compound & system & functional & remark & shift of the electron barrier (doped less clean) [eV] \\
\hline
aluminum contact on silicon, Al(001)/Si(001), with gallium replacing silicon at the interface & 1.69 × 10¹⁴ atoms per square centimeter & DFT-r2SCAN & another sort of site lies lower; an idealized interface; this method failed its lab check & 0.03 \\
Pt(001) contact on GaAs(001) with Ga replaced by Mg at the interface & 1.56 × 10¹⁴ atoms per square centimeter & DFT-HSE06 & a coarse k-mesh; an idealized interface; the same calculation in r2SCAN failed its lab check on Si and Ge & 0.43 \\
P in place of Si at the interface of Mo(110) on 4H-SiC(0001) & 1.22×10¹⁴ per cm² & DFT-HSE06 & a lone dopant may differ; an idealized interface; the same calculation in r2SCAN failed its lab check on Si and Ge & -0.11 \\
gallium replacing silicon at the interface between ZrSi(001) and Si(111) & 0.49 × 10¹⁴ atoms per square centimeter & DFT-r2SCAN & an idealized interface; this method failed its lab check & 0.10 \\
W substituting for Ti at the C54-TiSi$_{2}$(010)/Si(001) interface & 1.35 × 10¹⁴ atoms per square centimeter & DFT-r2SCAN & an idealized interface; this method failed its lab check & 0.03 \\
B in place of Si at the interface of NiSi(100) on Si(111) & 0.65×10¹⁴ per cm² & DFT-r2SCAN & a nearly equal site gives another shift; an idealized interface; this method failed its lab check & 0.18 \\
H as an interstitial at the interface of Pt(311) on GaN(10-10) & 2.02×10¹⁴ per cm² & DFT-HSE06 & a lone dopant may differ; an idealized interface; the same calculation in r2SCAN failed its lab check on Si and Ge & -0.13 \\
B in place of Si at the interface of TaSi2(10-10) on Si(001) & 0.56×10¹⁴ per cm² & DFT-r2SCAN & a nearly equal site gives another shift; an idealized interface; this method failed its lab check & 0.11 \\